r²SCAN gives KNaAl2O4 in I-4, #82 a cell volume per atom of 13.4 Å3/atom.
r²SCAN gives LiAlSi4O10 petalite a theoretical lowest direct bandgap of 6.14 eV.
r²SCAN predicts that MoAl in P4/nmm, #129 has a volumetric mass density of 6.68 g/cm3, an E_hull (compound itself excluded from the hull) of 67 meV atom⁻¹ and an electronic DOS g(E_F) of 0.43 per eV per atom.
PBE predicts that Cs2CoO3 in Cmcm has a largest site-resolved magnetic moment of 2.47 μ_B, a μ_0M of 0.00 T and a FM stabilisation energy against the most favourable competing order of -277 meV per magnetic atom.